Simulation summary

Within r²SCAN, B2 OSr is found to have a unit cell volume (Z = 1) of 29.84 Å³.

Within PBE, CoMnSi₂ [Pmn2₁] is found to have a unit cell volume of 96.00 Å³ and a number of formula units Z of 2.

Within r²SCAN, Fe₄Ni₃PtSi₁₆ [P4/mmm] is found to have a unit cell volume of 314.2 Å³ and a number of formula units Z of 1.

CoInNi₂Sb [P6̄m2] was studied in SevenNet-0 (machine-learned potential), where its unit cell volume equals 78.47 Å³ and its number of atoms in the cell equals 5.

Within PET-OMat-S (machine-learned potential), LiPt [Pm3̄m] is found to have a unit cell volume of 25.70 Å³ and a number of formula units Z of 1.

Within r²SCAN, Al₂AsS₄ [P4/nnc] is found to have a unit cell volume (28 atoms) of 626.9 Å³.

KNaTe [Pnma] was studied in PBE, where its unit cell volume equals 417.7 Å³ and its number of atoms in the cell equals 12.

RbCaNbS4 [P21/m] was studied in r2SCAN+rVV10, where its unit cell volume (Z = 2) equals 392.1 Å³ and its volume per atom equals 28.01 Å³.

Al₂GaSb₃ [P3m1] was studied in WC, where its unit cell volume (Z = 1) equals 176.9 Å³.

Co₂FeNi₂Pd₃ [Pm] was studied in PBEsol, where its unit cell volume equals 97.86 Å³ and its number of formula units Z equals 1.

cubic elpasolite Cs₂F₆KMn was studied in optB88-vdW, where its unit cell volume equals 738.0 Å³ and its number of atoms in the cell equals 40.

AuLa₂Rh₂ [P2/m] was studied in HISS, where its unit cell volume (Z = 1) equals 116.3 Å³ and its volume per atom equals 23.27 Å³.

Within r²SCAN, scheelite-type AgO₄Re is found to have a unit cell volume (Z = 4) of 332.4 Å³ and a volume per atom of 13.85 Å³.

Within rVV10, rucklidgeite (Bi₂PbTe₄) is found to have a unit cell volume (hexagonal axes, Z = 3) of 755.2 Å³.

In3GaP4 [P-43m] was studied in PET-MAD-S 1.6 (machine-learned potential), where its unit cell volume equals 194.0 Å³ and its number of formula units Z equals 1.

Mo₆W [R3̄] was studied in PBEsol, where its unit cell volume (hexagonal axes, 21 atoms) equals 323.7 Å³.